Formula  Space group  Theory  Remark  Formation energy per atom [eV atom⁻¹]  expt.
Ba2Zn3Al  Fmmm  r2SCAN meta-GGA  -  -0.19  -
intermetallic MnFePt₂Ni₄  C222  DFT-LDA  doubtful: it includes the strain energy of another functional's geometry  -0.06  -
La2Zn3InAl4  P-4m2  r2SCAN meta-GGA  -  -0.47  -
BeI2  I41/acd  revTPSS  it relaxed far from the starting structure  -0.58  BeI2 (phase not stated): formation enthalpy = -192.5 kJ/mol (298.15 K)
lanthanum bismuth telluride (La₂BiTe)  I4₁/amd  PET-MAD-S 1.6 (machine-learned potential)  -  -1.62  -
HfTaGe  P4/nmm  DFT (PBEsol)  -  -0.61  -
Sb₃Te₂Se  P3̄m1  rev-vdW-DF2  -  -0.15  -
ordered Ta₀.₇Nb₀.₃  P2₁/m  r2SCAN meta-GGA  -  0.00  -
scandium lutetium gallium oxide (Sc₆LuGaO)  F4̄3m  LAK  doubtful: it includes the strain energy of another functional's geometry  -0.73  -
intermetallic Au₃Ag₄  Immm  HSE06 hybrid DFT  doubtful: it includes the strain energy of another functional's geometry  -0.06  -
HfCuAl  P-6m2  DFT (PBEsol)  -  -0.35  -
La₂ZrN₂Se₂  I4/mmm  r2SCAN meta-GGA  -  -2.08  -